DFT results

[vdW-DF2] rhombohedral MgCd₄S₅ (space group R3m, No. 160): formation energy = -0.95 eV per atom
[r2SCAN] monoclinic Ba₂AsF₇ (space group C2/c, No. 15): highest polar longitudinal frequency = 594 cm-1
[HSE06] tetragonal CaZr₂Ir₂ (space group I4/mmm, No. 139), (001)-plane biaxial strain: -3%: lowest optical phonon at the zone centre (negative if imaginary) = 102.9 cm⁻¹
[r2SCAN] tetragonal Ti₂MnCoRh₂Ga₂ (space group P4̄m2, No. 115): Curie temperature = 623 K, mean field temperature = 761 K, Curie Weiss temperature = -203 K, magnon bandwidth = 294 meV
[r2SCAN] tetragonal Ca₅PdPt₂ (space group I4/mcm, No. 140) (remark: metallic, and in good metals electrons carry most of the heat): bulk over shear modulus = 2.42, longitudinal sound speed = 3.58 km/s, transverse sound speed = 1.85 km/s, mean sound speed = 2.07 km/s, Debye temperature = 209 K, minimum lattice thermal conductivity = 0.46 W/(m K)
[r2SCAN] tetragonal Sr₅Ga₃ (space group I4/mcm, No. 140): plasma frequency = 1.69 eV, rms Fermi velocity = 2.54 ×10⁵ m/s, resistivity times mean free path = 47.6 ×10⁻¹⁶ Ω m², lowest plasma frequency = 1.39 eV, highest plasma frequency = 1.82 eV, resistivity times mean free path along best axis = 42.8 ×10⁻¹⁶ Ω m²
[r²SCAN+U] monoclinic Na₄Ni₃MnO₈ (space group C2/m, No. 12): energy above hull = 10 meV/atom, density = 4.70 g/cm³
[r2SCAN] hexagonal MnRu (space group P6̄m2, No. 187): net magnetic moment = 0.00 μB per atom
[HSE06] amorphous Al3O3N, Au on Al's site (remark: this method failed its lab check in oxides; a learned potential made the glass; the carrier often lies away from the defect): standard deviation over sites of the transition level above valence band (+1/0) = 0.37 eV
[r²SCAN+rVV10] a-Si–Ba–Al–O (25.4 at.% Si, 9.2 at.% Ba, 2.2 at.% Al and 63.2 at.% O) (remark: a learned potential made the glass): density = 3.192 g/cm³, Young's modulus = 53.192 GPa, mean coordination of the cations = 4.792, mean bond length = 2.083 Å, formation energy = -3.100 eV/atom
[r2SCAN] Sc3Al4 (space group Immm): nearest neighbours (Al–Al) = 2.56 Å, nearest neighbours (Sc–Al) = 2.94 Å
[r²SCAN+rVV10] a-Hf–La–Sc–O (15.2 at.% Hf, 13.7 at.% La, 8.1 at.% Sc and 63 at.% O) (remark: a learned potential made the glass): harmonic heat capacity (500 K) = 0.380 J/(g K), harmonic heat capacity (600 K) = 0.391 J/(g K)